Q: What does DFT-r2SCAN give for Sc4Ti2Si3N3 (space group C2/c)?
A: The energy above the ground-state hull is 132 meV atom⁻¹, the E_coh is 5.86 eV atom⁻¹, the DOS at the Fermi level is 0.31 per eV per atom, the unrenormalized Sommerfeld coefficient γ_0 is 8.6 mJ/(mol K²) and the density ρ is 3.94 g/cm3.

Task: estimate the PBEsol+DMFT result for ScPtPdZn intermetallic (space group I-4m2).
Answer: Sommerfeld parameter γ 3.696 mJ/(mol K²)

Task: estimate the DFT-r2SCAN result for La8PdGe2 (lanthanum palladium germanide) (space group C2/m).
Answer: energy above the ground-state hull 78 meV atom⁻¹, E_coh 4.44 eV atom⁻¹, DOS at the Fermi level 0.95 per eV per atom, unrenormalized Sommerfeld coefficient γ_0 24.6 mJ/(mol K²) and density ρ 6.66 g/cm3

Task: estimate the DFT-r2SCAN result for WNiP2 (space group P63/mmc).
Answer: S_vib(50 K) 5.6 J/(mol K), S_vib(100 K) 24.4 J/(mol K), S_vib(200 K) 64.8 J/(mol K), S_vib(298 K) 96.8 J/(mol K), S_vib(600 K) 161.2 J/(mol K) and S_vib(1000 K) 211.2 J/(mol K)

Q: What does DFT-r2SCAN give for Pt2Mo-type MoNi2?
A: The lowest ω_opt(Γ) (< 0 if imaginary) is 156.3 cm⁻¹, the average linear thermal expansion coefficient at 300 K is 8.292 ×10⁻⁶ K⁻¹, the average Grüneisen parameter at 300 K is 1.946, the isobaric heat capacity at 300 K is 71.76 J/(mol K) and the standard entropy at 298.15 K is 86.73 J/(mol K).

Task: estimate the PBEsol+DMFT result for V3W intermetallic (space group P4/mmm).
Answer: Sommerfeld parameter γ 16.676 mJ/(mol K²)

Q: What does DFT-r2SCAN give for Ba2Ag(BO3)2 (space group C2/m)?
A: The C_V at 50 K is 52 J/(mol K), the C_V at 100 K is 108 J/(mol K), the C_V at 200 K is 164 J/(mol K), the C_V at 298 K is 195 J/(mol K), the C_V at 600 K is 241 J/(mol K) and the C_V at 1000 K is 261 J/(mol K).

Q: What does PBEsol+DMFT give for Mn2Al4GaGe (manganese aluminum gallium germanide) (space group P-6m2) (superlattice, 1/1 stacking)?
A: The Sommerfeld parameter γ is 21.896 mJ/(mol K²).